BaSiTe3 in P-1, conduction-band electrons / r2SCAN+SOC (remark: The undoped crystal's own electrons and holes change the coefficient by 10 μV/K or more up to 10¹⁸ per cm³ at 900 K, and the second set's often at heavier doping and lower temperature too. Those values hang on the gap, and on giving electrons and holes the same relaxation time. r2SCAN usually makes a gap too narrow. HSE06 gives these bands a gap of 1.43 eV) / (PF/τ)_max (300 K) 14 ×10¹⁰ W/(m K² s) / (PF/τ)_max (600 K) 28 ×10¹⁰ W/(m K² s) / (PF/τ)_max (900 K) 38 ×10¹⁰ W/(m K² s)